When rhombohedral magnesium mercury telluride Mg₆HgTe₇ (space group R3m) is calculated with PBE, the cell volume (hexagonal axes, Z = 3) is 1461 Å³.

We ran r2SCAN+D3(BJ) on monoclinic C₁₂H₈AgN₅Se₃ (space group C2) and found that its cell volume is 743.7 Å³ and its number of formula units Z is 2.